Calculated properties

Sc3InSe4 (space group #123) by r2SCAN+rVV10 (remark: the magnetic order is undecided) → total magnetic moment 0.00 μB per formula unit
CrSBr (space group Pmmn) by r2SCAN+rVV10 → magnetic moment per formula unit 3.0 μB
LaPdMnGe2 (space group #119) by LDA+SOC → net magnetic moment 3.44 μB per formula unit
Ag2Ni4Mn3Fe(PO4)6 (space group #5) by r2SCAN+U (remark: the magnetic order is undecided) → total spin moment 9.00 μB/formula unit
CoRu3Pd4Si4 (space group #121) by hybrid DFT (HSE06) (remark: another spin order may be lower) → total magnetic moment per formula unit 4.55 μB
IrSbTe (space group #198) by r2SCAN+rVV10 → magnetic moment 0.00 μB/formula unit
CdBeTe2 (space group #33) by HSE06+D3 → total spin moment per formula unit 0.00 μB
perovskite RbMnF3 by BLYP (remark: in its own antiferromagnetic order) → total magnetic moment 0.00 μB/formula unit
V2AlC MAX phase (space group #194) by DFT (PBE) → magnetic moment per formula unit 0.00 μB
Cr23C6-type Co23B6 by DFT (r2SCAN) → total magnetic moment 34.58 μB per formula unit
LaMnSbO6 (space group #149) by vdW-DF-cx (remark: other calculations of this phase find no net moment) → net magnetic moment per formula unit 3.00 μB
CdTe (space group #87) by DFT (PBE) → net moment 0.00 μB per formula unit
RbNaZrF6 (space group Pnma) by r2SCAN0 → net magnetic moment 0.00 μB per formula unit
Zn2TeCl3 (space group P21/c) by r2SCAN+D4 → net moment 0.00 μB per formula unit
VP2O6F2 (space group #147) by r2SCAN+SOC (remark: another spin order may be lower) → total magnetic moment 1.00 μB per formula unit
Tl3TaS4 (space group #217) by HSEsol → total spin moment per formula unit 0.00 μB
KReN2 (space group #194) by DFT (r2SCAN) → total spin moment 0.00 μB per formula unit
CuAl3O5 (space group #2) by DFT (r2SCAN) → total spin moment 0.00 μB per formula unit
CsCl-type CoSi by LAK → total spin moment 0.95 μB/formula unit
SnTaVS6 (space group #8) by OFR2 (remark: another spin order may be lower) → total spin moment per formula unit 1.99 μB
CaY2Mg2 (space group #63) by DFT (r2SCAN) → magnetic moment per formula unit 0.00 μB
Ag2ZnSiO4 (space group #13) by DFT (r2SCAN) → total spin moment 0.00 μB/formula unit
RaPdAs (space group #194) by DFT (r2SCAN) → net moment per formula unit 0.00 μB
CrSb2Se6 (space group #146) by DFT (LDA) (remark: another spin order may be lower) → total spin moment 2.07 μB/formula unit